r2SCAN run on NdCoC2 [Cc] finished: volume of the unit cell = 206.6 Å³, number of atoms in the cell = 16, volume per atom = 12.91 Å³
MACE-MPA-0 (machine-learned potential) run on A15 Zr₃Sn [No. 223] finished: volume of the unit cell (Z = 2) = 175.2 Å³, volume per atom = 21.91 Å³
r2SCAN run on NiCuAl₃ [No. 164] finished: volume of the unit cell = 139.7 Å³, number of atoms in the cell = 10
PET-OMAD-S (machine-learned potential) run on Pb₄SeS₃ [No. 221] finished: volume of the unit cell = 211.4 Å³, number of atoms in the cell = 8, volume per atom = 26.43 Å³
PET-OMat-S (machine-learned potential) run on Au3Cu5Sn8 [Pm] finished: volume of the unit cell (Z = 1) = 337.2 Å³, volume per atom = 21.07 Å³
TPSS run on AuBiTe₂ [No. 166] finished: volume of the unit cell (hexagonal axes) = 344.0 Å³, number of atoms in the cell = 12
PBE run on V₃GeS₄O [No. 187] finished: volume of the unit cell (Z = 1) = 155.2 Å³
PET-MAD-S 1.6 (machine-learned potential) run on YIrGe [No. 62] finished: volume of the unit cell (Z = 4) = 223.7 Å³
r2SCAN-L run on CuAlTe₂ [No. 160] finished: volume of the unit cell (hexagonal axes, 12 atoms) = 331.9 Å³
PBE+D3 run on rhodochrosite (MnCO3) [R-3c] (remark: D3 may have made this false) finished: volume of the unit cell (hexagonal axes, Z = 6) = 307.2 Å³
optB88-vdW run on YAgF₄ [No. 166] finished: volume of the unit cell (hexagonal axes, Z = 3) = 269.8 Å³
PBEsol run on Pb₂HfTiO₆ [No. 123] finished: volume of the unit cell (10 atoms) = 130.0 Å³, volume per atom = 13.00 Å³